First-principles data

Task: estimate the r2SCAN+U result for Zn2Fe(PO4)2 (P-1) (at 300 K).
Answer: a-axis lattice thermal conductivity 2.4 W m-1 K-1, κ_L along b 2.4 W m-1 K-1 and c-axis phonon thermal conductivity k_ph 2.2 W m-1 K-1

Q: What does r2SCAN meta-GGA give for Bi2O2(SeO4) (Ccce) (at 300 K)?
A: The a-axis lattice thermal conductivity is 1.9 W m-1 K-1, the κ_L along b is 1.0 W m-1 K-1 and the c-axis phonon thermal conductivity k_ph is 1.9 W m-1 K-1.